DFT results

LiMgHgCd [F-43m, #216] | r²SCAN | volumetric mass density 7.44 g/cc | cohesive energy 1.42 eV atom⁻¹ | total density of states (TDOS) at EF 0.229 per eV per atom
Li₂PdGe [F-43m, #216], wavelength: 633, thickness: 10 | PBEsol, from the optical spectrum | intraband plasma frequency 7.36 eV
Tl₄PbTe₃ [R-3m, #166] | r²SCAN+rVV10 | bulk modulus B 26 GPa
PtThSe [P4/nmm, #129] | isotropic Eliashberg theory in PBEsol | superconducting critical temperature Tc from the isotropic Eliashberg equations 0.0 K
Sc2C [R-3m] | r²SCAN | computed band gap 0.00 eV
Cs₃OCl [Pnma, #62] | GGA-PBE | volumetric mass density 4.07 g/cc | E_compound − E_competing phases 0 meV atom⁻¹ | cohesive energy 2.73 eV atom⁻¹
BeZnSe₂ [P3m1, #156] | PET-MAD-S 1.6 (machine-learned potential) (remark: without LO-TO splitting) | highest Γ-point phonon frequency 511 1/cm
Mn₅NiRhPd [P4/mmm, #123] | r²SCAN | maximum local magnetic moment 3.99 Bohr magnetons | magnetization 1.40 T | absolute spin polarisation at the Fermi level 9 % | energy by which FM order is favored over the best competing order -74 meV per magnetic atom
InAlN2 [R3m] | GGA-PBEsol (remark: without LO-TO splitting) | highest Γ-point phonon frequency 717 1/cm
La2Ti2O7 [Cmc21], +3% biaxial strain in the (001) plane, other dimensions held | GGA-PBEsol (remark: doubtful) | hole effective mass (harmonic mean over directions) 3.537 m_e
2H-tungsten telluride, freestanding sheet, 2 monolayers | vdW-DF2 | effective mass of electrons 0.34 m_e
RbUTeSe [R-3m, #166] | GGA-PBE | volumetric mass density 6.35 g/cc | E_compound − E_competing phases 15 meV atom⁻¹ | cohesive energy 4.05 eV atom⁻¹ | total density of states (TDOS) at EF 0.97 per eV per atom
AgTe₃ [P2₁/c, #14] | r²SCAN | magnetic moment 0.00 μB/atom
CrWF₆ [R-3, #148] | r²SCAN+U | volumetric mass density 5.62 g/cc | E_compound − E_competing phases -9 meV atom⁻¹
LiSrP [P-6m2, #187] | r²SCAN | ε∞ 7.07
KLiTe [P4/nmm, #129] | r²SCAN | computed band gap 3.09 eV